Calculated properties

rhombohedral In₂Al₂N₃As (space group R3m, #160) | MS0 | unit cell volume (hexagonal axes, Z = 3): 379.4 Å³
hexagonal Ir₂RhCo₉ (space group P6̄2m, #189) | PBE | volume of the conventional unit cell: 144.4 Å³ | number of formula units Z: 1
hexagonal Zr₂Ru₂AsP (space group P6̄, #174) | LDA | volume of the unit cell: 274.7 Å³ | number of formula units Z: 3 | volume per atom: 15.26 Å³
tetragonal Ca₅Hg₃ (space group I4/mcm, #140) | r²SCAN | unit cell volume: 981.4 Å³ | number of formula units Z: 4
Rb2SnZn2Te4 (space group C2/m) | HSE06 | volume of the unit cell (18 atoms): 626.6 Å³
rhombohedral CaLu₂HfO₆ (space group R3, #146) | r²SCAN | unit cell volume (hexagonal axes, Z = 3): 401.4 Å³
rhombohedral CaBi₂SiO₆ (space group R3, #146) | SevenNet-l3i5 (machine-learned potential) | cell volume (hexagonal axes): 391.8 Å³ | number of formula units Z: 3
tetragonal RhSn₂ (space group I4/mcm, #140) | CHGNet 0.3.0 (machine-learned potential) | volume of the conventional unit cell: 246.3 Å³ | number of atoms in the cell: 12 | volume per atom: 20.53 Å³
orthorhombic GeSe (space group Pmmn, #59) | rVV10 | unit-cell volume: 97.37 Å³ | number of formula units Z: 2
tetragonal ZrTiW₂Si₂ (space group P4mm, #99) | r²SCAN-L | cell volume (6 atoms): 99.16 Å³
orthorhombic CsPO₃ (space group Pnma, #62) | r²SCAN | unit cell volume (Z = 4): 396.4 Å³
tetragonal La₄Hf₃ (space group I4/mmm, #139) | HSE06 | unit cell volume (Z = 2): 429.5 Å³
tetragonal CuGeP₂ (space group I4̄2d, #122) | PET-OMAD-S (machine-learned potential) | cell volume V: 293.3 Å³ | number of atoms in the cell: 16 | volume per atom: 18.33 Å³
SrMnF6 (space group P312) | SCAN | unit cell volume (8 atoms): 122.2 Å³
orthorhombic AgPS (space group Pnma, #62) | r²SCANh | volume of the unit cell: 249.1 Å³ | number of formula units Z: 4
InGa2Al3N6 (space group Cm) | PBE | unit cell volume: 284.2 Å³ | number of atoms in the cell: 24
Bi2PoSe2 (space group R3m) | vdW-DF-C09 | unit cell volume (hexagonal axes): 464.2 Å³ | number of atoms in the cell: 15 | volume per atom: 30.95 Å³
tetragonal Sr₂As (space group I4/mmm, #139) | PET-OMat-S (machine-learned potential) | volume of the conventional unit cell: 403.0 Å³ | number of atoms in the cell: 12 | volume per atom: 33.59 Å³
tetragonal NbSiSb (space group P4/nmm, #129) | r²SCAN+rVV10 | conventional cell volume: 108.8 Å³ | number of formula units Z: 2
monoclinic InAu₂Bi (space group Pm, #6) | r²SCAN (remark: doubtful: it relaxed to a cell whose proportions differ from the given one's by over 8%) | cell volume V: 92.37 Å³ | number of atoms in the cell: 4
orthorhombic ScAu₂Ge (space group Cmcm, #63) | r²SCAN | volume of the unit cell (Z = 4): 293.9 Å³
rhombohedral LuAl(BO₃)₂ (space group R3̄, #148) | PBE | unit cell volume (hexagonal axes, Z = 3): 292.8 Å³
tetragonal ScSi₂TaO₈ (space group I4̄m2, #119) | SevenNet-0+D3(BJ) (machine-learned potential) | volume of the conventional unit cell: 251.6 Å³ | number of formula units Z: 2 | volume per atom: 10.49 Å³
orthorhombic TlOCl (space group Pmmn, #59) | HSE06+D3(BJ) | cell volume V (6 atoms): 121.6 Å³ | volume per atom: 20.27 Å³
rhombohedral Rb₃Tl₃ZnF₈ (space group R3̄m, #166) | r²SCAN | unit cell volume (hexagonal axes): 972.9 Å³ | number of atoms in the cell: 45
tetragonal Mn₂GaSi (space group P4/mmm, #123) | PBEsol | conventional cell volume: 47.67 Å³ | number of atoms in the cell: 4
trigonal Ga₃AlSbAs₃ (space group P3m1, #156) | GFN1-xTB (tight binding) | cell volume V: 197.0 Å³ | number of atoms in the cell: 8 | volume per atom: 24.63 Å³
orthorhombic LiScSe₂ (space group Imma, #74) | r²SCAN | conventional cell volume: 327.7 Å³ | number of atoms in the cell: 16
rhombohedral Ge₇Si₄C₃ (space group R3m, #160) | PET-OMat-S (machine-learned potential) | volume of the unit cell (hexagonal axes): 735.2 Å³ | number of formula units Z: 3
orthorhombic Ca₂CdNi₂ (space group Immm, #71) | PBEsol | volume of the unit cell (10 atoms): 199.1 Å³
monoclinic BiGaO₃ (space group Cm, #8) | HSE06 | unit cell volume: 131.7 Å³ | number of atoms in the cell: 10
W2Mo2Se5Te3 (space group P3m1) | rVV10 | cell volume (12 atoms): 278.8 Å³